First-principles data

When NbCdCl4 (C2/m) is calculated with vdW-DF3-opt1, the volume of the conventional unit cell is 298.3 Å³ and the number of atoms in the cell is 12.
When zinc-blende aluminum phosphide is calculated with revPBE, the volume of the unit cell is 169.6 Å³, the number of formula units Z is 4 and the volume per atom is 21.20 Å³.
When ZrTa5CN5 (P3m1) is calculated with r²SCAN, the volume of the unit cell is 131.4 Å³ and the number of formula units Z is 1.
We ran r²SCAN on Ir₂UGe₂ (P4/nmm) and found that its volume of the unit cell (Z = 2) is 179.4 Å³.
When Be₃Rh (Pmmn) is calculated with GGA-PBEsol, the cell volume is 73.76 Å³ and the number of formula units Z is 2.
When In5P3As2 (Imm2) is calculated with GGA-PBEsol, the cell volume is 529.3 Å³ and the number of formula units Z is 2.
We ran GGA-PBEsol on iron(III) tantalate (FeTaO₄) (F222) and found that its unit cell volume (24 atoms) is 292.1 Å³.
When Al₅AgCo (R3m) is calculated with EAM (force field) (remark: doubtful: it relaxed to a cell whose proportions differ from the given one's by over 8%), the unit-cell volume (hexagonal axes) is 332.5 Å³, the number of formula units Z is 3 and the volume per atom is 15.83 Å³.